DFT results

Task: estimate the HSE06 with r2SCAN's spin-orbit shift result for a bilayer with WSTe on top of phosphorene.
Answer: calculated lower sheet's gap 1.554 eV and calculated upper sheet's gap 1.649 eV

Task: estimate the HSE06 with r2SCAN's spin-orbit shift result for a bilayer with phosphorene on top of W0.5Mo0.5S2.
Answer: calculated lower sheet's gap 2.05 eV and calculated upper sheet's gap 1.55 eV

Task: estimate the HSE06 with r2SCAN's spin-orbit shift result for a bilayer with SrFI on top of GeH.
Answer: calculated lower sheet's gap 1.95 eV and calculated upper sheet's gap 5.42 eV

Q: What does HSE06 with r2SCAN's spin-orbit shift give for a bilayer with HgI2 on top of In2Se3-tet?
A: The calculated lower sheet's gap is 1.504 eV and the calculated upper sheet's gap is 2.560 eV.

Q: What does HSE06 with r2SCAN's spin-orbit shift give for a bilayer with MgCl2 on top of PtSeS?
A: The calculated lower sheet's gap is 2.11 eV and the calculated upper sheet's gap is 7.44 eV.

Task: estimate the HSE06 with r2SCAN's spin-orbit shift result for a bilayer with InOBr on top of MoS2.
Answer: calculated lower sheet's gap 2.07 eV and calculated upper sheet's gap 3.65 eV

Q: What does HSE06 with r2SCAN's spin-orbit shift give for a bilayer with ZrSSe on top of W0.5Mo0.5Se2?
A: The calculated lower sheet's gap is 1.76 eV and the calculated upper sheet's gap is 1.38 eV.

Task: estimate the HSE06 with r2SCAN's spin-orbit shift result for MgAl2Se4 on PbI2.
Answer: calculated lower sheet's gap 2.54 eV and calculated upper sheet's gap 2.10 eV

Q: What does HSE06 with r2SCAN's spin-orbit shift give for a bilayer with phosphorene on top of MoS2?
A: The calculated lower sheet's gap is 2.07 eV and the calculated upper sheet's gap is 1.55 eV.

Q: What does HSE06 with r2SCAN's spin-orbit shift give for a bilayer with antimonene on top of HgI2?
A: The calculated lower sheet's gap is 2.56 eV and the calculated upper sheet's gap is 1.47 eV.